[r2SCAN with spin–orbit coupling] AgZnGaTe3 (silver zinc gallium telluride) (Cm, #8) (remark: The undoped crystal's own electrons and holes change the coefficient by 10 μV/K or more up to 10¹⁸ per cm³ at 600 K and up to 10¹⁹ at 900 K, and the second set's often at heavier doping and lower temperature too. Those values, of which some even have their sign reversed, hang on the gap, and on giving electrons and holes the same relaxation time. r2SCAN usually makes a gap too narrow. HSE06 gives these bands a gap of 0.83 eV): undoped Seebeck coefficient (third, 300 K) = -732 μV/K, undoped Seebeck coefficient (third, 600 K) = -452 μV/K, undoped Seebeck coefficient (third, 900 K) = -338 μV/K
[r2SCAN meta-GGA] Sc2TiCo2 (Immm): states at the Fermi level = 0.61 per eV per atom
[r2SCAN+rVV10] CsRbS2 (cesium rubidium sulfide) (Pnma, #62): formation energy = -1.13 eV/atom
[r2SCAN meta-GGA] LiNbO3-type PbZnO3: elastic constant (C11) = 259 GPa, elastic constant (C12) = 135 GPa, elastic constant (C13) = 98.0 GPa, elastic constant (C33) = 192 GPa, elastic constant (C44) = 51.4 GPa, elastic constant (C14) = 4.0 GPa
[r2SCAN with HSE06's shift] a-Ti16.2Al9.8Nb7.7O66.3 (remark: a learned potential made the glass): calculated Tauc gap = 4.130 eV, refractive index at 633 nm = 2.189
[r2SCAN meta-GGA] AgTaS3 (silver tantalum sulfide) (Cmcm, #63): permittivity at 633 nm (ε1) = 14, permittivity at 633 nm (ε2) = 5.0
[r2SCAN meta-GGA] UPS (P4/nmm, #129): plasma frequency = 3.94 eV, rms Fermi velocity = 5.41 ×10⁵ m/s, resistivity times mean free path = 25.8 ×10⁻¹⁶ Ω m², lowest plasma frequency = 0.64 eV, highest plasma frequency = 4.80 eV, resistivity times mean free path along best axis = 17.6 ×10⁻¹⁶ Ω m²
[r2SCAN meta-GGA] Sc4SnS2 (scandium tin sulfide) (Cmcm, #63): elastic constant (C44) = 43.6 GPa, elastic constant (C55) = 54.9 GPa, elastic constant (C66) = 80.9 GPa
[r2SCAN meta-GGA] Sr3LaFe4Zn4As8 (P4mm, #99): volume = 20.5 Å³/atom
[r2SCAN+SOC] Ba2Sr2Pt2AuZn (P3m1, #156), 4 + 4 superlattice (remark: doubtful: differences from other cells or methods may come from unequal k-meshes, smearings or other settings): density of states within about 0.4 eV of the Fermi level = 0.674 states/eV per atom
[r2SCAN+rVV10] (ClO2)GeF5 (C2221): electrons per atom (filled shells, O 2p) = 4.3, band centre from the valence band top (filled shells, O 2p) = -3.29 eV, electrons per atom (filled shells, F 2p) = 5.6, band centre from the valence band top (filled shells, F 2p) = -1.47 eV
[HSE06 hybrid DFT] Na2BeSiO4 (P21/c), O vacancy, site 4e at 0.06 0.24 0.38 (remark: further charges may be stable): transition level above valence band (+2/+1) = 2.94 eV, transition level below conduction band (+2/+1) = 3.59 eV, transition level above valence band (+1/0) = 3.01 eV, transition level below conduction band (+1/0) = 3.52 eV